Calculated properties

| Compound | Symmetry | Case | Method | Electronic specific-heat coefficient γ [mJ/(mol K²)] |
|---|---|---|---|---|
| Zr3TiO | #221 | - | PBEsol+DMFT | 11.160 |
| Sc5CoGa4 | #123 | - | PBEsol+DMFT | 17.60 |
| CrP4 (chromium tetraphosphide) | #15 | - | PBEsol+DMFT | 2.765 |
| TiMoS3Se | #156 | +0.75% [11-20] uniaxial strain | PBEsol+DMFT | 3.552 |
| CoRhAs2 | #31 | - | PBEsol+DMFT | 6.824 |
| LaNiAu2 | #63 | (110) facet, 11.5 Å thick | PBEsol+DMFT | 10.344 |
| SrPbCu2O2Te2 | #156 | - | PBEsol+DMFT | 7.792 |
| CoNiPt2 | Pmmm | 2 + 2 superlattice | PBEsol+DMFT | 50.84 |
| NbAg5Zn4 | #123 | - | PBEsol+DMFT | 9.19 |
| TiFe4In | #216 | - | PBEsol+DMFT | 84.36 |
| TiCo4Pt | #216 | biaxial ε∥ = -1%, (111) plane | PBEsol+DMFT | 72.30 |
| Ag5NiSn2 | #160 | - | PBEsol+DMFT | 7.480 |
| GdPd3B | Pm-3m | - | PBEsol+DMFT | 6.460 |
| Ta4TiC5 | #71 | - | PBEsol+DMFT | 7.26 |
| Ti4SnGeAs2Te4 | I-42m | - | PBEsol+DMFT | 16.72 |
| Ba2CrO4 | #139 | - | PBEsol+DMFT | 84.14 |